Simulation summary

According to r2SCAN, Ca2Rh2In (Immm, no. 71) has a shear modulus of 32.6 GPa, a tensile modulus of 85.9 GPa, a Poisson ratio of 0.32, a D_calc of 6.07 g/cm³, a hydrostatic bulk modulus of 74.3 GPa and an elastic anisotropy (universal index) of 0.73.
According to r2SCAN+rVV10 with HSE06 band edges, 1L-PtSeTe/1L-MoxW1−xS2 (x = 0.25) has a conduction-band edge of the top layer above that of the bottom layer of 0.146 eV.